* Mg₂Pt₃O₈ (space group No. 12), Sc_Mg: r2SCAN with HSE06 band edges 0–0 transition energy for hole capture starting from charge state 0 2.01 eV
* Sr₃Ga₂P₄ (space group No. 15), Fe_Ga: r2SCAN with HSE06 band edges 0–0 transition energy for hole capture starting from charge state -1 0.93 eV, E_rel (h⁺ capture at q = -1) 0.23 eV, average phonon energy for hole capture in charge state -1 27 meV, S (Huang–Rhys, lower bound) for h⁺ capture at q = -1 8.5, classical hole capture barrier from the configuration coordinate diagram (initial charge -1) 0.54 eV, photoluminescence peak energy for radiative recombination of a valence-band hole with the defect in charge state -1 0.70 eV
* BaBiSbO6 (space group P-31c), Nd on Bi's site: r2SCAN with HSE06 band edges zero-phonon energy for electron capture at a centre of charge -1 0.99 eV, dFC (electron capture, initial charge state -1) 0.91 eV, ⟨ħω⟩ (e⁻ capture, initial q = -1) 47 meV, Huang–Rhys factor (lower bound) for electron capture in the -1 charge state 19.4, classical barrier height Eb for radiationless electron capture at defect charge -1 0.00 eV
* lanthanum magnesium titanate (space group No. 14), Nb_Ti: r2SCAN with HSE06 band edges (remark: further charges may be stable) 0–0 transition energy for hole capture starting from charge state 0 4.16 eV, average phonon energy for hole capture in charge state 0 73 meV, photoluminescence peak energy for radiative recombination of a valence-band hole with the defect in charge state 0 3.26 eV
* CdZn₄Se₅ (space group No. 119), Se_Cd: r2SCAN with HSE06 band edges zero-phonon energy for electron capture at a centre of charge +1 1.62 eV, dFC (electron capture, initial charge state +1) 0.48 eV, ⟨ħω⟩ (e⁻ capture, initial q = +1) 19 meV, Huang–Rhys factor (lower bound) for electron capture in the +1 charge state 25.3, classical barrier height Eb for radiationless electron capture at defect charge +1 0.67 eV, emission peak energy for radiative electron capture in charge state +1 1.14 eV
* chalcopyrite CdSnP2 (space group I-42d), P vacancy: r2SCAN+rVV10 with HSE06 band edges zero-phonon energy for electron capture at a centre of charge +1 0.68 eV, dFC (electron capture, initial charge state +1) 0.19 eV, ⟨ħω⟩ (e⁻ capture, initial q = +1) 22 meV, Huang–Rhys factor (lower bound) for electron capture in the +1 charge state 8.4, classical barrier height Eb for radiationless electron capture at defect charge +1 0.33 eV, emission peak energy for radiative electron capture in charge state +1 0.49 eV
* Cu₂HgSiSe₂S₂ (space group No. 42), N_Se: r2SCAN with HSE06 band edges (remark: further charges may be stable) zero-phonon energy for electron capture at a centre of charge 0 0.87 eV, dFC (electron capture, initial charge state 0) 0.16 eV, ⟨ħω⟩ (e⁻ capture, initial q = 0) 35 meV, classical barrier height Eb for radiationless electron capture at defect charge 0 0.79 eV, emission peak energy for radiative electron capture in charge state 0 0.71 eV, full width at half maximum of the emission band at 300 K for electron capture at charge 0 0.23 eV
* rocksalt calcium sulfide, P_S: r2SCAN with HSE06 band edges zero-phonon energy for electron capture at a centre of charge 0 1.99 eV, dFC (electron capture, initial charge state 0) 0.51 eV, ⟨ħω⟩ (e⁻ capture, initial q = 0) 33 meV, Huang–Rhys factor (lower bound) for electron capture in the 0 charge state 15.7, classical barrier height Eb for radiationless electron capture at defect charge 0 1.07 eV, emission peak energy for radiative electron capture in charge state 0 1.48 eV
* 2H-WS2 (space group P63/mmc), Al on W's site: HSE06 (remark: further charges may be stable) zero-phonon energy for electron capture at a centre of charge 0 1.20 eV, dFC (electron capture, initial charge state 0) 0.06 eV, emission peak energy for radiative electron capture in charge state 0 1.14 eV, full width at half maximum of the emission band at 300 K for electron capture at charge 0 0.13 eV
* Ba₂MgC₆O₆N₆ (space group No. 148), V_O: r2SCAN with HSE06 band edges (remark: further charges may be stable) zero-phonon energy for electron capture at a centre of charge +1 3.41 eV, dFC (electron capture, initial charge state +1) 1.38 eV, ⟨ħω⟩ (e⁻ capture, initial q = +1) 115 meV, classical barrier height Eb for radiationless electron capture at defect charge +1 0.74 eV, emission peak energy for radiative electron capture in charge state +1 2.03 eV, full width at half maximum of the emission band at 300 K for electron capture at charge +1 0.95 eV
* zircon-type yttrium arsenate (space group No. 141), Oᵢ: r2SCAN with HSE06 band edges 0–0 transition energy for hole capture starting from charge state -1 3.14 eV, E_rel (h⁺ capture at q = -1) 2.08 eV, photoluminescence peak energy for radiative recombination of a valence-band hole with the defect in charge state -1 1.05 eV, emission FWHM at 300 K for hole capture in charge state -1 0.82 eV
* KAgHfTe₂Se (space group No. 11), V_Hf: r2SCAN+rVV10 with HSE06 band edges (remark: further charges may be stable) zero-phonon energy for electron capture at a centre of charge -2 0.40 eV, dFC (electron capture, initial charge state -2) 0.15 eV, emission peak energy for radiative electron capture in charge state -2 0.25 eV, full width at half maximum of the emission band at 300 K for electron capture at charge -2 0.21 eV
* HgCdO2 (space group C2/m), interstitial Cd: HSE06 (remark: further charges may be stable; The perfect crystal gains by a distortion that a defect or a carrier set off in the larger supercell, so it is probably unstable at 0 K, and these numbers are for the undistorted form) 0–0 transition energy for hole capture starting from charge state +1 1.27 eV, E_rel (h⁺ capture at q = +1) 0.61 eV, average phonon energy for hole capture in charge state +1 30 meV, classical hole capture barrier from the configuration coordinate diagram (initial charge +1) 0.18 eV, photoluminescence peak energy for radiative recombination of a valence-band hole with the defect in charge state +1 0.66 eV, emission FWHM at 300 K for hole capture in charge state +1 0.44 eV
* pyrite-type SiN₂, C_N: r2SCAN with HSE06 band edges zero-phonon energy for electron capture at a centre of charge 0 5.42 eV, dFC (electron capture, initial charge state 0) 0.67 eV, ⟨ħω⟩ (e⁻ capture, initial q = 0) 100 meV, Huang–Rhys factor (lower bound) for electron capture in the 0 charge state 6.7, emission peak energy for radiative electron capture in charge state 0 4.75 eV
* Ba₂Sn₃O₈ (space group No. 12), Al_Sn, Wyckoff position 2a (0, 0, 0): r2SCAN with HSE06 band edges zero-phonon energy for electron capture at a centre of charge 0 2.06 eV, dFC (electron capture, initial charge state 0) 1.24 eV, ⟨ħω⟩ (e⁻ capture, initial q = 0) 61 meV, Huang–Rhys factor (lower bound) for electron capture in the 0 charge state 20.4, classical barrier height Eb for radiationless electron capture at defect charge 0 0.14 eV, emission peak energy for radiative electron capture in charge state 0 0.83 eV
* TlAlGeS3 (space group P21/m), S vacancy, site 2e at 0.64 0.25 0.4: r2SCAN with HSE06 band edges (remark: further charges may be stable) zero-phonon energy for electron capture at a centre of charge +1 0.71 eV, dFC (electron capture, initial charge state +1) 0.30 eV, ⟨ħω⟩ (e⁻ capture, initial q = +1) 23 meV, Huang–Rhys factor (lower bound) for electron capture in the +1 charge state 12.8, classical barrier height Eb for radiationless electron capture at defect charge +1 0.14 eV, emission peak energy for radiative electron capture in charge state +1 0.41 eV
* PKU-5 (Al4B6O15), interstitial O: r2SCAN with HSE06 band edges zero-phonon energy for electron capture at a centre of charge -1 4.23 eV, dFC (electron capture, initial charge state -1) 1.61 eV, ⟨ħω⟩ (e⁻ capture, initial q = -1) 114 meV, Huang–Rhys factor (lower bound) for electron capture in the -1 charge state 14.2, classical barrier height Eb for radiationless electron capture at defect charge -1 1.07 eV, emission peak energy for radiative electron capture in charge state -1 2.62 eV
* CdI2-type hafnium disulfide, Ta_Hf: r2SCAN+rVV10 with HSE06 band edges 0–0 transition energy for hole capture starting from charge state 0 1.39 eV, E_rel (h⁺ capture at q = 0) 0.28 eV, average phonon energy for hole capture in charge state 0 32 meV, S (Huang–Rhys, lower bound) for h⁺ capture at q = 0 8.6, classical hole capture barrier from the configuration coordinate diagram (initial charge 0) 1.10 eV, photoluminescence peak energy for radiative recombination of a valence-band hole with the defect in charge state 0 1.11 eV
* Ba₂MgB₆O₁₂ (space group No. 148), V_Mg: r2SCAN with HSE06 band edges zero-phonon energy for electron capture at a centre of charge -1 4.84 eV, dFC (electron capture, initial charge state -1) 1.49 eV, ⟨ħω⟩ (e⁻ capture, initial q = -1) 105 meV, classical barrier height Eb for radiationless electron capture at defect charge -1 1.88 eV, emission peak energy for radiative electron capture in charge state -1 3.35 eV, full width at half maximum of the emission band at 300 K for electron capture at charge -1 0.95 eV
* monoclinic zirconia, H_O, reduced coordinates (0.43, 0.17, 0.66), position 4e: r2SCAN with HSE06 band edges 0–0 transition energy for hole capture starting from charge state 0 4.61 eV, E_rel (h⁺ capture at q = 0) 0.77 eV, average phonon energy for hole capture in charge state 0 72 meV, S (Huang–Rhys, lower bound) for h⁺ capture at q = 0 10.6, classical hole capture barrier from the configuration coordinate diagram (initial charge 0) 4.84 eV, photoluminescence peak energy for radiative recombination of a valence-band hole with the defect in charge state 0 3.85 eV
* L-antimony(III) oxyfluoride (space group No. 62), F_O: r2SCAN+rVV10 with HSE06 band edges 0–0 transition energy for hole capture starting from charge state 0 2.77 eV, E_rel (h⁺ capture at q = 0) 1.62 eV, photoluminescence peak energy for radiative recombination of a valence-band hole with the defect in charge state 0 1.14 eV, emission FWHM at 300 K for hole capture in charge state 0 0.73 eV
* Ba2Si5N8 (space group Pmn21), N on Si's site, site 2a at 0 0.95 0.69: r2SCAN with HSE06 band edges (remark: further charges may be stable) zero-phonon energy for electron capture at a centre of charge +1 3.07 eV, classical barrier height Eb for radiationless electron capture at defect charge +1 0.01 eV
* maricite-type AgMgVO₄, F_O, Wyckoff site 4c, atomic coordinates 0.38, 0.25, 0.71: r2SCAN with HSE06 band edges (remark: further charges may be stable) 0–0 transition energy for hole capture starting from charge state 0 2.62 eV, E_rel (h⁺ capture at q = 0) 0.76 eV, average phonon energy for hole capture in charge state 0 75 meV, S (Huang–Rhys, lower bound) for h⁺ capture at q = 0 10.1, classical hole capture barrier from the configuration coordinate diagram (initial charge 0) 1.15 eV, photoluminescence peak energy for radiative recombination of a valence-band hole with the defect in charge state 0 1.87 eV
* Na₄CdU₃N₈ (space group No. 166), U_Cd: r2SCAN with HSE06 band edges (remark: Its formation energy is below zero at every Fermi level, so either the crystal takes up this defect in bulk, or a competing phase that would limit it isn't listed) zero-phonon energy for electron capture at a centre of charge +1 1.14 eV